Computed values

Li2V3Se4 (space group P-3m1) was studied in HSE06, where its computed smallest direct gap equals 2.98 eV.
FeCu₄ZnAl₂ (space group P4/mmm) was studied in r2SCAN, where its total magnetic moment per atom equals 0.35 Bohr magnetons per atom.
Within r2SCAN+U with independent particles and r2SCAN+U's gap, at 589 nm, yttrium iron garnet (Y₃Fe₅O₁₂) (DFT+U geometry obtained with the r2SCAN functional) is found to have a refractive index n of 2.34 and a double refraction of 0.000. When it is measured, the refractive index is 2.22 (single crystal, at 1153 nm).
Within rSCAN, Ca₂TiO₄ (space group P4₁22) is found to have a computed electronic band gap of 3.67 eV.
A (010)-oriented surface of Bi₃AsTe₃ (space group P2₁/m) (10.8 Å thick) was studied in MVS, where its work function equals 4.64 eV.
LuOAt (space group P4/nmm) was studied in r2SCAN with spin–orbit coupling, where its spin splitting of the valence band equals 0.00 meV, its VB spin-splitting coefficient α equals 0.00 eV Å, its conduction-band spin splitting Δ_c equals 0.00 meV and its linear spin-splitting coefficient of the conduction band equals 0.00 eV Å.
Within r2SCAN, Sc₄Pd₂Ga₅ (space group P2/m) is found to have an EFG tensor eigenvalue V_zz for Pd of 12.8 ×10²¹ V/m², a Pd quadrupolar asymmetry parameter η_Q of 0.11, a Pd quadrupolar coupling magnitude of 204 MHz and a highest Pd NQR frequency of 60.9 MHz.
Interstitial Mg in Er₂MgSe₄ (space group Fd3̄m) (in the growth environment that most promotes this defect) was studied in r2SCAN+rVV10 with HSE06 band edges (remark: further charges may be stable), where its formation energy at the VBM for charge state +2 equals -2.68 eV, its formation energy at the VBM for charge state +1 equals -0.64 eV and its formation energy at the VBM for charge state 0 equals 1.51 eV.